With r²SCAN+rVV10 and r²SCAN, we obtain for Na3Ca3AlSb4 in P63mc a Fröhlich coupling constant α for electrons of 0.882, an electron polaron binding energy of 21 meV, an e⁻ polaron eff. mass of 0.47 m₀, a hole Fröhlich coupling constant of 0.829, a polaron binding energy E_p (holes) of 20 meV and a hole polaron effective mass of 0.35 m₀.